Simulation summary

crystal, symmetry, functional, result
Na, Im-3m, PET-OMat-S (machine-learned potential), unit cell volume 73.87 Å³; number of atoms in the cell 2; volume per atom 36.94 Å³
ZnMg2O3, P-6m2, SevenNet-l3i5 (machine-learned potential), cell volume 138.5 Å³; number of formula units Z 2; volume per atom 11.54 Å³